trigonal BaTaNbS₆ (space group No. 143) | r²SCAN+rVV10 and r²SCAN | C15: -5.8 GPa
orthorhombic Ti₃ZnAl₂ (space group No. 65) | r2SCAN | C44: 111 GPa | C55: 111 GPa | C66: 96.4 GPa
triclinic (UO₂)₂(C₂O₄)(OH)₂·2H₂O (space group No. 2) | r²SCAN+rVV10 | C11: 54.5 GPa | C12: 16.2 GPa | C13: 36.0 GPa | C22: 47.8 GPa | C23: 24.6 GPa | C33: 83.4 GPa
tetragonal Ru₃RhAl₄ (space group No. 139) | r2SCAN | C11: 393 GPa | C12: 122 GPa | C13: 144 GPa | C33: 372 GPa | C44: 131 GPa | C66: 113 GPa
tetragonal CuO (space group No. 87) | r2SCAN | C16: -9.9 GPa
tetragonal TiZn₁₂ (space group No. 139) | r2SCAN | C11: 198 GPa | C12: 44.7 GPa | C13: 69.9 GPa | C33: 152 GPa | C44: 63.7 GPa | C66: 49.0 GPa
monoclinic NiMn₄O₈ (space group No. 12) | r²SCAN+U | C46: 4.5 GPa
orthorhombic LaPdZnAl₂ (space group No. 44) | r2SCAN | C11: 142 GPa | C12: 36.7 GPa | C13: 75.7 GPa | C22: 145 GPa | C23: 76.2 GPa | C33: 121 GPa
monoclinic Sr₂TmRuO₆ (space group No. 14) | r2SCAN | C11: 248 GPa | C12: 131 GPa | C13: 99.0 GPa | C22: 249 GPa | C23: 81.3 GPa | C33: 294 GPa
monoclinic Bi₂ZnPtO₆ (space group No. 14) | r2SCAN | C44: 69.9 GPa | C55: 61.4 GPa | C66: 35.2 GPa | C15: -12.1 GPa | C25: -0.7 GPa | C35: 2.5 GPa
tetragonal SrMnGe (space group No. 129) | r2SCAN | C11: 111 GPa | C12: 8.3 GPa | C13: 30.9 GPa | C33: 63.5 GPa | C44: 37.1 GPa | C66: 41.5 GPa
orthorhombic Ca₃RhSi₃ (space group No. 63) | r2SCAN | C11: 145 GPa | C12: 43.1 GPa | C13: 51.1 GPa | C22: 127 GPa | C23: 38.3 GPa | C33: 130 GPa
C2H9NO6P2 (space group P-1) | r²SCAN+rVV10 | C11: 59.4 GPa | C12: 16.1 GPa | C13: 13.7 GPa | C22: 35.3 GPa | C23: 22.3 GPa | C33: 50.3 GPa
Y6InAs2Te3 (space group C2/m) | r²SCAN+rVV10 | C44: 70.1 GPa | C55: 36.3 GPa | C66: 29.8 GPa | C15: 18.3 GPa | C25: -10.2 GPa | C35: -7.7 GPa
monoclinic Ag₃In(AsO₄)₂ (space group No. 12) | r2SCAN | C11: 148 GPa | C12: 65.7 GPa | C13: 94.6 GPa | C22: 153 GPa | C23: 66.8 GPa | C33: 140 GPa
monoclinic AgAs₃O₈ (space group No. 12) | r2SCAN | C11: 114 GPa | C12: 62.5 GPa | C13: 29.9 GPa | C22: 230 GPa | C23: 37.9 GPa | C33: 58.3 GPa
FeSi2 (space group C2/m) | r2SCAN | C44: 160 GPa | C66: 115 GPa | C35: -8.2 GPa
orthorhombic Rh₆Zn₅Si (space group No. 71) | r2SCAN | C44: 111 GPa | C55: 68.3 GPa | C66: 109 GPa
monoclinic Ca₂Ir₂Zn₃Ga (space group No. 8) | r2SCAN | C46: 3.1 GPa
TaRuIrPt (space group Pmmm) | r2SCAN | C44: 228 GPa | C55: 242 GPa | C66: 253 GPa
orthorhombic Pr₂ZrS₅ (space group No. 62) | r2SCAN | C44: 56.0 GPa | C55: 34.8 GPa | C66: 52.3 GPa
cubic NiRhZn₂ (space group No. 225) | r2SCAN | C11: 233 GPa | C12: 159 GPa | C44: 108 GPa
AgPbF4 (space group I4/mcm) | r2SCAN | C11: 84.7 GPa | C12: 50.5 GPa | C13: 57.7 GPa | C33: 115 GPa | C44: 19.3 GPa | C66: 24.1 GPa
tetragonal Y₂FeAl₄Ge₂ (space group No. 139) | r2SCAN | C11: 180 GPa | C12: 53.5 GPa | C13: 41.6 GPa | C33: 196 GPa | C44: 58.2 GPa | C66: 71.7 GPa